DFT results

r2SCAN gives recoil-free γ-ray resonance absorption by tin-119 in Bi2SnPd8 (C2/m) an isomer shift against CaSnO3 or SnO2 (Sn) of 1.50 mm/s, a quadrupole splitting (Sn) of 0.53 mm/s, a field gradient Vzz (Sn) of -6.43 ×10²¹ V/m² and a field gradient's asymmetry (Sn) of 0.04.

r2SCAN+rVV10 gives hafnium(IV) selenide (P-3m1) (temperature: 300) a lattice thermal conductivity in its best direction at 300 K by the Boltzmann equation in r2SCAN of 11.41 W/(m K), a mean lattice thermal conductivity with one isotope of each element at 300 K by the Boltzmann equation in r2SCAN of 8.43 W/(m K), a share of the heat-carrying phonons' scattering that is by four-phonon collisions at 300 K by the Boltzmann equation in r2SCAN of 6.1 %, a free path beyond which half of the heat is carried at 300 K by the Boltzmann equation in r2SCAN of 69.2 nm, a lattice thermal conductivity along a at 300 K by the Boltzmann equation in r2SCAN of 11.41 W/(m K) and a lattice thermal conductivity along b at 300 K by the Boltzmann equation in r2SCAN of 11.41 W/(m K).

r2SCAN with HSE06 band edges predicts that Cr replacing Na (Cr_{Na}) in Na2RbBO3 (Pmmn) (under the most favorable growth conditions for the defect) has a formation energy with Fermi level in mid gap of 1.14 eV.

vdW-DF2 gives Al3InSb2As2 (R3m) a shear modulus (Hill average) of 26.79 GPa, a Young's modulus (Hill average) of 66.37 GPa, an elastic constant C11 of 81.79 GPa, an elastic constant C12 of 24.52 GPa, an elastic constant C13 of 19.51 GPa and an elastic constant C33 of 90.56 GPa.

r2SCAN+rVV10 gives Pm-3m NbIr3(100) on Fm-3m AgBr(100) (remark: this method failed a lab check: work of separation) a work of separation of 1.81 J/m².

r2SCAN predicts that InCrTi2 (P4/mmm) has a theoretical band gap of 0.00 eV.

r2SCAN+D4 predicts that Pa2Te (P4/nmm) has a volume of 25.9 Å³/atom.

r2SCAN + SOC predicts that AcFrS2 (R-3m) has a valence spin splitting of 0.00 meV, a valence spin splitting coefficient α of 0.00 eV Å, a conduction spin splitting of 0.00 meV and a conduction spin splitting coefficient α of 0.00 eV Å.

r2SCAN predicts that the (110) surface of MgHgSnSiP4 (I-4) has a surface energy of 0.74 J/m2.

r2SCAN+U gives RbYMnWO6 (P21) a density of 5.97 g/cm³ and an energy above competing phases of 27 meV/atom.

r2SCAN+rVV10 with HSE06 band edges gives F-43m CdTe(110) on F-43m ScPtSb(110) a valence offset (film less substrate) of -1.54 eV and a conduction offset (film less substrate) of -1.03 eV.

HSE06 predicts that IrInCl6 (C2) has a theoretical layer band gap of 4.06 eV.

HSE06 gives Mg2SrBr6 (P-31m) a theoretical band gap of 5.40 eV.

r2SCAN+rVV10 predicts that Bi8Ni3Y4 (P-4m2) has a mean Bader charge (Y) of 1.64 e, a mean Bader charge (Ni) of -0.50 e and a mean Bader charge (Bi) of -0.63 e.

r2SCAN predicts that P_{i} diffusion in bulk 2H-tungsten(IV) sulfide (P63/mmc) (-1 charge state) has a migration barrier (within the (0 0 1) plane) of 2.13 eV and a upper bound on the migration barrier (in all three dimensions) of 4.47 eV.

r2SCAN with HSE06 band edges gives VNi2 on InP(001) (remark: this method failed its lab check) an electron barrier of 0.42 eV and a hole barrier of 0.91 eV.

HSE06 with spin-orbit coupling gives Nb2Tl5S4Cl9 (Immm) an excess of the least direct gap over the band gap by HSE06 with spin-orbit coupling of 0.00 eV and a narrowing of HSE06's band gap by spin-orbit coupling of 0.02 eV.

r2SCAN gives CaPdZn3 (Cmcm) an interband ε2 (0.5 eV) of 143, an interband ε2 (0.75 eV) of 77, an interband ε2 (1 eV) of 48, an interband ε2 (1.25 eV) of 34, an interband ε2 (1.5 eV) of 22 and an interband ε2 (2 eV) of 11.

r2SCAN predicts that Ti17Al12 (I-43m) has an electrons per atom (filled shells, Ti 3d) of 2.9, a band centre from the Fermi level (filled shells, Ti 3d) of -1.31 eV, an electrons per atom (filled shells, Al 3p) of 2.5 and a band centre from the Fermi level (filled shells, Al 3p) of -2.98 eV.

r2SCAN predicts that Ac4Al3CrO12 (P4/mmm) has a largest atomic moment of 2.29 μB and a lead of parallel spins over the best other order of -115 meV per magnetic atom.

HSEsol gives TiMnRhGe (F-43m) a lowest optical phonon at the zone centre (negative if imaginary) of 227.8 cm⁻¹.

r2SCAN+rVV10 predicts that the bcc Nb (100)/rhombohedral CuAlO2 (01-12) interface (remark: this method failed a lab check: work of separation) has a work of separation of 1.78 J/m².

r2SCAN gives Sc5As2P2 (Cmce) a plasma frequency of 2.04 eV, a rms Fermi velocity of 2.05 ×10⁵ m/s, a resistivity times mean free path of 26.3 ×10⁻¹⁶ Ω m², a lowest plasma frequency of 1.78 eV, a highest plasma frequency of 2.27 eV and a resistivity times mean free path along best axis of 22.1 ×10⁻¹⁶ Ω m².

r2SCAN gives AgY4 (I4/mmm) an elastic constant (C11) of 84.8 GPa, an elastic constant (C12) of 20.2 GPa, an elastic constant (C13) of 35.6 GPa, an elastic constant (C33) of 63.5 GPa, an elastic constant (C44) of 36.2 GPa and an elastic constant (C66) of 20.2 GPa.

r2SCAN+U gives RbNi4(PO4)3 (Pnnm) a volume of 12.0 Å³/atom.

r2SCAN predicts that Ba2ZnP2O8 (C2/m) has a hole mass (along b) of 1.2 m_e, a hole mass (at 3° from a) of 2.3 m_e and a hole mass (at 3° from the normal to the ab plane) of 8.8 m_e.

r2SCAN gives Ni2La2Te (R-3m) an energy of formation of -0.88 eV/atom.

r2SCAN gives Ir4Sr2SbAs3 (P-4m2) a unscreened plasma energy of free electrons of 3.68 eV, a least unscreened plasma energy over polarisations of 2.35 eV, a lowest plasmon of 17.00 eV, a plasmonic quality −ε1/ε2 at 633 nm of 0.26, a sunlight absorbed by an opaque piece of 46 % and a daylight through a 10 nm film of 36 %.

r2SCAN-L gives Al4CuAg2Ir (P3m1) a theoretical band gap of 0.00 eV.

r2SCAN+U predicts that Ga2Mn3O8 (C2/m) (300 K) has a median speed (heat carriers along the best direction) of 3.1 km/s and a median lifetime (heat carriers along the best direction) of 14 ps.

r2SCAN+D4 gives the (001) surface plane of Bi3O2S3 (I4/mmm) a surface energy of 0.27 J/m2.

HSE06 predicts that AgLi2AsSe4 (I-4) has a theoretical least direct gap of 1.95 eV and a theoretical band gap with spin-orbit coupling of 1.79 eV.